Calculated properties

1. B1 Co4 Ge1 (Pnma, no. 62): r²SCAN cell volume 246.5 Å³, number of formula units Z 4, volume per atom 10.27 Å³
2. B6 Hf2 Zr1 (P6_3/mmc, no. 194): r²SCAN cell volume (Z = 2) 180.4 Å³
3. Al2 Ni6 Zr3 (Im-3m, no. 229): r²SCAN unit cell volume 623.0 Å³, number of atoms in the cell 44
4. Bi4 Br3 I1 Se4 (Cm, no. 8): HSE06+D3(BJ) conventional cell volume 746.1 Å³, number of atoms in the cell 24
5. Ga5 In1 Sb6 (Pmm2, no. 25): r²SCAN unit cell volume 357.9 Å³, number of formula units Z 1, volume per atom 29.82 Å³
6. Co8 Fe4 Ga1 Si3 (Pm-3m, no. 221): SevenNet-0 (machine-learned potential) volume of the conventional unit cell 180.6 Å³, number of formula units Z 1
7. Ca2 Ir3 La2 Ru1 Sn4 (Fmm2, no. 42): r²SCAN unit cell volume 1162 Å³, number of formula units Z 4
8. Ge1 Ni2 Si1 (Pmn2_1, no. 31): SevenNet-l3i5 (machine-learned potential) unit cell volume 102.9 Å³, number of formula units Z 2
9. Hg1 S2 Se2 Zn3 (Amm2, no. 38): MACE-MPA-0 (machine-learned potential) volume of the unit cell (16 atoms) 377.6 Å³
10. C1 F2 La2 (P-3m1, no. 164): GGA-PBEsol cell volume 88.72 Å³, number of atoms in the cell 5
11. Co1 Li3 Mn1 Ni1 O6 (C2, no. 5): r2SCAN+U unit cell volume (Z = 2) 201.1 Å³
12. Cu1 Ge2 Pd1 Sc1 (I-4m2, no. 119): rMS-RPBEl unit cell volume 165.2 Å³, number of formula units Z 2, volume per atom 16.52 Å³
13. Ca1 S3 Zn2 (C2/m, no. 12): r²SCAN conventional cell volume (24 atoms) 443.3 Å³
14. Ge3 Ni1 Pd2 Ti3 (Amm2, no. 38): LDA unit-cell volume 257.4 Å³, number of atoms in the cell 18, volume per atom 14.30 Å³
15. C3H5N9 (P-1): HSE06+D3 volume of the unit cell 334.3 Å³, number of atoms in the cell 34, volume per atom 9.833 Å³
16. vanadium disilicide (VSi2) (I4/mmm, no. 139): r²SCAN unit cell volume 75.30 Å³, number of formula units Z 2, volume per atom 12.55 Å³
17. CdZnGeO4 (Pmc21): CHGNet 0.3.0 (machine-learned potential) conventional cell volume 155.6 Å³, number of formula units Z 2, volume per atom 11.11 Å³
18. K1 Mn1 O4 Rb2 (Imm2, no. 44): r2SCAN+U unit cell volume (16 atoms) 323.0 Å³, volume per atom 20.19 Å³
19. N1 Na5 O3 Si1 (P2_1/m, no. 11): r²SCAN conventional cell volume (20 atoms) 253.4 Å³
20. TiCrC2 (P63/mmc): r²SCAN unit cell volume 72.88 Å³, number of formula units Z 2
21. B2 PdCu (Pm-3m): GGA-PBEsol unit cell volume (Z = 1) 26.16 Å³
22. Li2ThCl6 (P-31m): r2SCAN+U unit cell volume 218.7 Å³, number of formula units Z 1
23. trirutile zinc antimonate: r2SCAN+rVV10 conventional cell volume 202.1 Å³, number of atoms in the cell 18
24. NiZr2S4 (P-3m1): r2SCAN+rVV10 unit cell volume 266.8 Å³, number of atoms in the cell 14
25. Ga1 In3 O6 (R3, no. 146): SevenNet-l3i5 (machine-learned potential) unit-cell volume (hexagonal axes, 30 atoms) 372.0 Å³
26. ReMo2Se2Te4 (P-6m2): r2SCAN+rVV10 unit cell volume (Z = 1) 224.4 Å³
27. Pd5 Sn2 (P4/mmm, no. 123): optB86b-vdW unit cell volume (7 atoms) 121.4 Å³, volume per atom 17.35 Å³
28. Pb1 Se1 Te2 Zn2 (Imm2, no. 44): PET-OMAD-S (machine-learned potential) volume of the conventional unit cell (12 atoms) 372.7 Å³, volume per atom 31.06 Å³
29. As2 Na4 Zn1 (R-3m, no. 166): r²SCAN cell volume V (hexagonal axes) 558.5 Å³, number of atoms in the cell 21
30. Ge2 Ni3 Pd1 Si2 (Pm, no. 6): GGA-PBEsol cell volume V (Z = 1) 105.5 Å³
31. Al4 Cu2 Fe1 (I4/mmm, no. 139): EAM (force field) unit cell volume (Z = 2) 216.0 Å³
32. Cu16CdGa6ZrB8S32 (I-4): r2SCANh cell volume V 2120 Å³, number of formula units Z 2